DFT results

With r²SCAN+rVV10, we obtain for Cd2P2Se6 (cadmium phosphorus triselenide) (R-3, no. 148) a holes' distance to the next band at their edge of 0.59 eV, an electrons' least distance to the next band, among the states near their edge of 0.80 eV, a holes' least distance to the next band, among the states near their edge of 0.25 eV, a distance from the electrons' edge to the other spin's of 0.00 eV, a distance from the holes' edge to the other spin's of 0.00 eV and a mean hole mass within the layers of 0.62 mₑ.

With r²SCAN, we obtain for AgP8I (Pc) a holes' distance to the next band at their edge of 0.61 eV, an electrons' least distance to the next band, among the states near their edge of 0.22 eV, a holes' least distance to the next band, among the states near their edge of 0.50 eV, a distance from the electrons' edge to the other spin's of 0.00 eV, a distance from the holes' edge to the other spin's of 0.00 eV and a mean mass of the heavier carrier of 0.39 mₑ.

With r²SCAN, we obtain for tetragonal spinel zinc germanate a holes' distance to the next band at their edge of 0.00 eV, an electrons' least distance to the next band, among the states near their edge of 2.72 eV, a holes' least distance to the next band, among the states near their edge of 0.00 eV, a distance from the electrons' edge to the other spin's of 0.00 eV and a distance from the holes' edge to the other spin's of 0.00 eV.

Calculations on AsK2Mn2P (P4mm, no. 99) with r²SCAN yield a holes' distance to the next band at their edge of 0.00 eV, an electrons' least distance to the next band, among the states near their edge of 0.01 eV and a holes' least distance to the next band, among the states near their edge of 0.00 eV.

With r²SCAN+rVV10, we obtain for Br2Ca2S (R-3m, no. 166) a holes' distance to the next band at their edge of 0.12 eV, an electrons' least distance to the next band, among the states near their edge of 1.61 eV, a holes' least distance to the next band, among the states near their edge of 0.03 eV, a mean mass of the heavier carrier of 1.19 mₑ and a ratio of the heavier carrier's mean mass to the lighter one's of 1.38.

Calculations on CuKMnSe2 (I-4m2, no. 119) with r²SCAN+rVV10 yield a holes' distance to the next band at their edge of 0.31 eV, an electrons' least distance to the next band, among the states near their edge of 0.25 eV and a holes' least distance to the next band, among the states near their edge of 0.17 eV.

With r²SCAN, we obtain for ZrI2 (Pmn21) a holes' distance to the next band at their edge of 0.45 eV, an electrons' least distance to the next band, among the states near their edge of 0.00 eV, a holes' least distance to the next band, among the states near their edge of 0.20 eV, a mean mass of the heavier carrier in r2SCAN of 1.02 mₑ and a contrast between the electrons' and the holes' directions in r2SCAN of 12.3.

With r²SCAN+rVV10, we obtain for Rb2TiF6 (P-3m1) a holes' distance to the next band at their edge of 0.05 eV, an electrons' least distance to the next band, among the states near their edge of 0.00 eV and a holes' least distance to the next band, among the states near their edge of 0.00 eV.